Task: estimate the SevenNet-l3i5 (machine-learned potential) result for vacancy-ordered double perovskite Cs$_2$TeCl$_6$ (space group Fm-3m, cubic).
Answer: volume of the unit cell (36 atoms) 1266 Å³

Q: What does GGA-PBEsol give for triclinic CrWO$_4$ (space group P-1, triclinic)?
A: The volume of the unit cell (12 atoms) is 123.4 Å³.

Task: estimate the r2SCAN+rVV10 result for cubic RbNa$_2$Bi (space group Fm-3m, cubic).
Answer: volume of the unit cell 500.5 Å³ and number of atoms in the cell 16

Q: What does r²SCAN give for monoclinic HfGeO$_4$ (space group P2$_1$/c, monoclinic)?
A: The volume of the unit cell (12 atoms) is 129.8 Å³.

Task: estimate the optB88-vdW result for hexagonal perovskite Ba$_5$Ta$_4$O$_{15}$.
Answer: volume of the unit cell 347.8 Å³ and number of formula units Z 1

Task: estimate the r2SCAN+SOC result for rhombohedral Na$_2$ZnGeCl$_6$ (space group R3, rhombohedral).
Answer: volume of the unit cell (hexagonal axes) 778.3 Å³ and number of atoms in the cell 30

Q: What does r²SCAN give for rhombohedral Be$_2$AlO$_2$N (space group R3m, rhombohedral)?
A: The volume of the unit cell (hexagonal axes) is 134.1 Å³, the number of atoms in the cell is 18 and the volume per atom is 7.450 Å³.

Q: What does r²SCAN give for hexagonal Y$_2$MgRu$_3$ (space group P6$_3$/mmc, hexagonal)?
A: The volume of the unit cell is 224.0 Å³ and the number of formula units Z is 2.

Q: What does r²SCAN give for monoclinic Ga$_2$AlP$_3$ (space group Cm, monoclinic)?
A: The volume of the unit cell is 487.9 Å³ and the number of atoms in the cell is 24.

Q: What does r²SCAN give for orthorhombic YScAu (space group Pnma, orthorhombic)?
A: The volume of the unit cell is 285.2 Å³ and the number of atoms in the cell is 12.

Task: estimate the r²SCAN result for tetragonal ThCr$_2$Si$_2$C (space group P4/mmm, tetragonal).
Answer: volume of the unit cell (Z = 1) 87.24 Å³ and volume per atom 14.54 Å³

Q: What does BEEF-vdW give for orthorhombic Li$_2$HgSiS$_2$Se$_2$ (space group Fmm2, orthorhombic)?
A: The volume of the unit cell (32 atoms) is 737.1 Å³.